{"formula": "NaCuInBr6", "sg": "C2", "xc": "r²SCAN+rVV10", "mh* (∥ b) [m_0]": 2.8, "[10−1] hole mass [m_0]": 11, "[101] hole mass [m_0]": 42}
{"formula": "Zn2GaSbSe2", "sg": "Imm2", "xc": "DFT (r2SCAN)", "D_calc [g cm⁻³]": 5.34, "decomposition energy ΔEd (compound minus competing phases) [meV per atom]": 69, "crystal binding energy relative to isolated atoms [eV/atom]": 2.81}
{"formula": "palladium chromium bromide PdCrBr6", "sg": "C2/m, monoclinic", "xc": "hybrid DFT (HSE06)", "highest Cr on-site moment magnitude within atom-centered spheres [μ_B]": 2.91, "highest Br on-site moment magnitude within atom-centered spheres [μ_B]": 0.35}
{"formula": "niobium tungsten antimonide Nb14WSb", "sg": "Cmmm, orthorhombic", "xc": "DFT (r2SCAN)", "average Nb Bader charge [e]": 0.14, "average W Bader charge [e]": -0.85, "average Sb Bader charge [e]": -1.05}
{"formula": "B82-AlZr2", "sg": "P63/mmc, hexagonal", "xc": "DFT (r2SCAN)", "Zr–Al nearest-neighbor distance [Å]": 2.83, "shortest Zr–Zr bond length [Å]": 2.97}
{"formula": "Hf4Mg2CN", "sg": "P-3m1, trigonal", "xc": "DFT-LDA", "DOS within ~0.2 eV of EF [states/eV per atom]": 0.619}
{"formula": "HfZrN2", "sg": "Pmma", "xc": "r²SCAN+SOC", "V/N [Å³/atom]": 11.8}
{"formula": "SnRb2Si3O9", "sg": "P63/m, hexagonal", "case": "neutral Rb vacancy, rubidium chemical potential at its upper limit", "xc": "DFT (r2SCAN)", "formation energy without structural relaxation [eV]": 5.74}
{"formula": "Zr6FeAl2/6H-SiC(0001) interface", "xc": "DFT (r2SCAN)", "interface energy E_int [J/m2]": 1.71}
{"formula": "Sc-Rh-Ag compound Sc6RhAg5", "sg": "Cmmm, orthorhombic", "xc": "DFT (r2SCAN)", "width of the photon-energy range with hyperbolic dispersion [eV]": 0.00, "average imaginary part of the interband relative permittivity (800–2500 nm)": 17}
{"formula": "Ag-Zn-Ga compound AgZn2Ga", "sg": "R3m, rhombohedral", "case": "(11-20) slab, 8.7 Å thin film", "xc": "TM", "remark": "doubtful: it includes the strain energy of another functional's geometry", "surface energy γ [J/m2]": 1.10}
{"formula": "rhombohedral AlF3(01-12)/orthorhombic AlGaN2(010) [wurtzite (10-10)] heterointerface", "xc": "r²SCAN+rVV10 with HSE06 band edges", "barrier height for holes going from AlF3 to AlGaN2 [eV]": -4.67, "barrier height for electrons going from AlGaN2 to AlF3 [eV]": 1.69}
{"formula": "cobalt aluminum boride Co2AlB2", "sg": "Cmmm, orthorhombic", "xc": "DFT (r2SCAN)", "real part of the dielectric function at 633 nm": 1.5, "imaginary part of the dielectric constant at a wavelength of 633 nm": 12}
{"formula": "rubidium silver cadmium fluoride Rb2AgCdF6", "sg": "I4/mmm, tetragonal", "xc": "DFT (r2SCAN)", "EFG Vzz (Rb) [×10²¹ V/m²]": 0.96, "asymmetry parameter of the electric field gradient at Rb": 0.00, "size of the Rb NMR quadrupolar coupling CQ [MHz]": 3.12, "highest nuclear quadrupole resonance frequency of rubidium [MHz]": 1.56, "EFG Vzz (Ag) [×10²¹ V/m²]": -19.2, "asymmetry parameter of the electric field gradient at Ag": 0.00}
{"formula": "thallium gallium fluoride Tl2GaF8", "sg": "C2/m, monoclinic", "xc": "DFT (r2SCAN)", "light transmittance τv of a 10 nm layer [%]": 99, "width of the photon-energy range with hyperbolic dispersion [eV]": 0.40, "average imaginary part of the interband relative permittivity (800–2500 nm)": 3.0}
{"formula": "CrAs (chromium monoarsenide)", "sg": "P63/mmc, hexagonal", "case": "(10-11) slab, outermost layer Cr, subsurface As", "xc": "DFT (r2SCAN)", "workfunction [eV]": 3.81}
{"formula": "B4C", "sg": "Cm", "measured": "B4C (trigonal, R-3m): thermal conductivity 29 W/(m K)", "xc": "Boltzmann equation in r²SCAN", "r2SCAN BTE coherent share of κ_lat at 300 K [%]": 0.21, "max/min LTC anisotropy at 300 K (DFT-r2SCAN + BTE)": 1.16, "lowest principal lattice thermal conductivity at 300 K from the phonon Boltzmann equation with r2SCAN force constants [W/m-K]": 144.21, "mean relative spectral width of the phonon modes at 300 K from Boltzmann transport theory at the r²SCAN level [%]": 0.18, "lattice thermal conductivity (κxx + κyy + κzz)/3 at 300 K in r2SCAN [W/m-K]": 154.91}
{"formula": "strontium silver silicide Sr2AgSi", "sg": "Amm2, orthorhombic", "xc": "MACE-MPA-0 (machine-learned potential)", "remark": "doubtful: it relaxed to a cell whose proportions differ from the given one's by over 8%", "frequency of the lowest Γ-point optical mode (negative values denote imaginary frequencies) [1/cm]": 72.70}
{"formula": "palladium gold tin antimonide Pd3AuSn2Sb6", "sg": "R-3, rhombohedral", "xc": "DFT (r2SCAN)", "remark": "metallic, and in good metals electrons carry most of the heat", "bulk-to-shear modulus ratio": 4.42, "longitudinal sound velocity [km/s]": 3.63, "shear sound velocity [km/s]": 1.51, "average acoustic velocity [km/s]": 1.71, "TD [K]": 177, "minimal lattice thermal conductivity (k_min) [W/m-K]": 0.45}
{"formula": "MnFe2Pt3", "sg": "P2/m", "xc": "PET-OMat-S (machine-learned potential)", "remark": "not the ground state", "frequency of the lowest Γ-point optical mode (negative values denote imaginary frequencies) [1/cm]": 57.54}
{"formula": "AlAgGeSe4", "sg": "I-4, tetragonal", "case": "at T = 300 K", "xc": "r²SCAN+rVV10", "lattice thermal conductivity κL in the a direction [W/m-K]": 2.2, "κ_lat (b axis) [W/m-K]": 2.2, "lattice thermal conductivity along the c axis [W/m-K]": 2.2}
{"formula": "rubidium potassium sodium arsenide RbKNaAs", "sg": "F-43m, cubic", "case": "cell parameters taken from RbKNaSb", "xc": "hybrid DFT (HSE06)", "theoretical lowest direct bandgap [eV]": 0.598}
{"formula": "TaPdBO6", "sg": "P2/c, monoclinic", "xc": "DFT (r2SCAN)", "heat of formation [eV/atom]": -2.06}
{"formula": "NiSnO3", "sg": "R-3", "xc": "r²SCAN+U", "avg. on-site spring constant k of Ni [N/m]": 178, "avg. on-site spring constant k of Sn [N/m]": 426, "avg. on-site spring constant k of O [N/m]": 216}